At the r2SCAN level, Hf5N5Sc (C2/m, #12) shows a N_3d(EF) of Sc in states/(eV·Sc atom) of 0.23, a N_5d(EF) of Hf in states/(eV·Hf atom) of 0.56 and a N_2p(EF) of N in states/(eV·N atom) of 0.086.
At the HSE06+BSE level, BaNiO3 (P63mc, #186) shows an EX (lowest bright state) of 2.860 eV.